{"formula": "CsRbSrSe2O8", "sg": "R3m", "xc": "DFT-PBEsol", "remark": "doubtful: the cell and its end members may not have kept one structure", "energy of mixing from Rb2SrSe2O8 and Cs2SrSe2O8 in the R-3m structure [meV/atom]": 3.253}